Simulation summary

ClF5Sc2 [#10] was studied in r²SCAN+rVV10, where its volume of the conventional unit cell (Z = 2) equals 287.0 Å³ and its volume per atom equals 17.94 Å³.

Al2BCuS7Si [#144] was studied in r²SCAN, where its volume of the conventional unit cell equals 757.4 Å³ and its number of formula units Z equals 3.

Within rigid-ion Morse (force field), orthorhombic SrSnO3 [Pnma] is found to have a volume of the conventional unit cell (20 atoms) of 267.2 Å³.

Within PBE, LiAlTe2 (lithium aluminum telluride) [#166] is found to have a volume of the conventional unit cell (hexagonal axes) of 296.4 Å³, a number of atoms in the cell of 12 and a volume per atom of 24.70 Å³.

YAG (Y3Al5O12) [Ia-3d] was studied in LAK, where its volume of the conventional unit cell equals 1763 Å³ and its number of atoms in the cell equals 160.

Within r²SCAN, CaAu2Sn3 [C2/m] is found to have a volume of the conventional unit cell (Z = 4) of 586.3 Å³ and a volume per atom of 24.43 Å³.

RbCaAs [P-6m2] was studied in r²SCAN, where its volume of the conventional unit cell equals 116.6 Å³, its number of formula units Z equals 1 and its volume per atom equals 38.85 Å³.

Within r²SCAN+SOC, NbZrInAl [P4mm] is found to have a volume of the conventional unit cell of 76.93 Å³ and a number of formula units Z of 1.

Al6CoGa2 [#71] was studied in r²SCAN, where its volume of the conventional unit cell (18 atoms) equals 305.1 Å³.

NaCl-type magnesium selenide was studied in LDA, where its volume of the conventional unit cell (Z = 4) equals 157.3 Å³.

Within PBEsol, B4Co2MnNi [#6] is found to have a volume of the conventional unit cell (8 atoms) of 61.50 Å³.

Within r²SCAN, TiCo2CuAl2 [Amm2] is found to have a volume of the conventional unit cell (12 atoms) of 147.6 Å³.

Within PBEsol, Cu2GaInO4 [#164] is found to have a volume of the conventional unit cell of 97.63 Å³ and a number of formula units Z of 1.

AlLi2Pd [#216] was studied in BLYP, where its volume of the conventional unit cell (Z = 4) equals 235.7 Å³ and its volume per atom equals 14.73 Å³.

HfNi2 [I4/mmm] was studied in r²SCAN, where its volume of the conventional unit cell (6 atoms) equals 82.74 Å³.

Within HSE06, Y5CuS4 [C2/m] is found to have a volume of the conventional unit cell of 428.6 Å³ and a number of atoms in the cell of 20.